Computed values

L12 AlCu₃, calculated at 300 K | DFT (r2SCAN) | median mean free path Λ of thermal energy carriers 17 nm | median vg (heat carriers) 2.9 km/s | median phonon lifetime (heat-carrying modes) 5.7 ps
calcium tin oxide (Ca₉Sn₃O₂) (P-3m1, No. 164), (0001) slab, terminated by Ca₃Sn over O, Ca₃Sn and O, from the bulk band edges | hybrid DFT (HSE06) | E_vac − E_VBM 3.84 eV
Ca4As2Se (I-42d) | hybrid DFT (HSE06) | theoretical Eg (direct) 2.40 eV | theoretical E_gap with SO coupling 2.31 eV
SbSe₂ (P-3m1, No. 164) | r²SCAN+rVV10 | 400–700 nm absorption cross section per volume of a sphere in water in the small-particle limit 5.8 μm²/μm³ | 700–1350 nm absorption cross section per volume of a sphere in water in the small-particle limit 6.5 μm²/μm³
AgVBr4 (C2/c) | hybrid DFT (HSE06) | theoretical Eg (direct) 1.95 eV
Sc8GeSe4S3 (R-3m) | DFT (r2SCAN) | shear modulus 56.4 GPa | modulus of elasticity 140 GPa | Poisson's ratio σ 0.24 | crystal density 4.50 g/cm^3 | hydrostatic bulk modulus 91.4 GPa | A^U 0.76
magnesium manganese nitride (Mg₂MnN₂) (Immm, No. 71), (010) slab | r²SCAN+rVV10 | E_vac − E_VBM 3.83 eV
C10H10Br8N2Sn (P-1) | r²SCAN+rVV10 shifted to the HSE06 gap | long-wavelength refractive index 1.90 | high-frequency dielectric constant ε∞ 3.60 | optical constant n at 589 nm 1.96 | double refraction at long wavelengths 0.252 | birefringence at a wavelength of 589 nm 0.281 | Abbe number 17
LaIn2 (Imma) | AM05 (remark: doubtful: the average over energy may be far from the value at the Fermi level itself, and can even change the other way) | average DOS within approximately ±0.4 eV of the Fermi level 0.669 states/eV per atom
BeKPO₄ (Pna2₁, No. 33), F on the O site, Wyckoff 4a (0.01, 0.59, 0.01), at the chemical potential limit that most favors the defect | r²SCAN with HSE06 band edges | formation energy at the VBM for charge state +1 -2.48 eV | formation energy at the VBM for charge state 0 2.16 eV | formation energy at the VBM for charge state -1 6.24 eV
MnCdO₂Cl (P2₁/m, No. 11) | r²SCAN+U | EFG tensor eigenvalue Vzz for Cl 3.65 ×10²¹ V/m² | asymmetry parameter of the electric field gradient at Cl 0.86 | magnitude of the Cl quadrupole coupling constant 7.22 MHz | highest pure quadrupole resonance frequency of chlorine 4.03 MHz
C₅H₂AgN₅ (Pna2₁, No. 33) | r²SCAN+rVV10 | me* along c 2.1 m_e | electron effective mass along [100] 18 m_e | electron effective mass along the b axis 36 m_e
BiO₄I (Pca2₁, No. 29), Pb on the Bi site | r²SCAN+rVV10 with HSE06 band edges (remark: further charges may be stable) | charge-state transition level (1+/1-) referenced to the VBM 1.16 eV | charge-state transition level (1+/1-) under the CBM 2.39 eV
ordered GeSe₀.₇₅Te₀.₂₅, nanosheet | DFT-LDA | E_vac − E_VBM 4.40 eV
YAgGa₃ intermetallic (I4mm, No. 107) | DFT (r2SCAN) | average net Bader charge per Y atom 1.68 e | average net Bader charge per Ag atom -0.88 e | average net Bader charge per Ga atom -0.27 e
Ag2BeSnS4 (I-4) | DFT (r2SCAN) | powder SHG coefficient 36.5 pm/V | maximum SHG coefficient d for parallel pump and harmonic polarizations 49.9 pm/V | Miller δ 0.201 pm/V
ZnCuP₂O₇ (P-1, No. 2) | hybrid DFT (HSE06) | theoretical bandgap energy 4.16 eV
lead uranium sulfide (PbUS₃) (Pnma, No. 62) | r²SCAN+rVV10 | saturation magnetization 0.17 T | Fermi-level spin polarization 100 %
SrNi₆Cu₆ intermetallic (Immm, No. 71) | DFT (r2SCAN) | spectral reflectance R(λ) at 450 nm 52 % | spectral reflectance R(λ) at 550 nm 55 % | spectral reflectance R(λ) at 633 nm 58 % | spectral reflectance R(λ) at 650 nm 59 %
calcium platinum copper germanide (CaPtCuGe₂) (I-4m2, No. 119) | DFT (r2SCAN) | ρ × λ parallel to the c axis 11.62 10⁻¹⁶ Ω m²
GaBaIO₆ (P312, No. 149) | DFT (r2SCAN) | phonon thermal conductivity κph in the direction where it is highest, from the Boltzmann equation with r2SCAN at 300 K 7.04 W m-1 K-1
Mn2RuAl3 (P4/mmm) | DFT (PBEsol) | crystal density 6.306 g/cm^3 | average nearest-neighbor distance ⟨dNN⟩ 2.536 Å | lattice parameter along the a axis 2.931 Å | lattice constant c 8.948 Å | Ru-site bond length averaged over the 8 nearest neighbours 2.532 Å
lithium silver zirconium fluoride (Li₂AgZrF₈) (I-4, No. 82) | DFT (r2SCAN) | hole eff. mass (ab plane) 16 m_e | c-axis hole mass mh,c 22 m_e
SrBi intermetallic (P6₃/mmc, No. 194) | r²SCAN+rVV10 | EFG tensor eigenvalue Vzz for Sr -0.93 ×10²¹ V/m² | asymmetry parameter of the electric field gradient at Sr 0.00 | magnitude of the Sr quadrupole coupling constant 6.85 MHz | highest pure quadrupole resonance frequency of strontium 1.14 MHz | EFG tensor eigenvalue Vzz for Bi 107 ×10²¹ V/m² | asymmetry parameter of the electric field gradient at Bi 0.00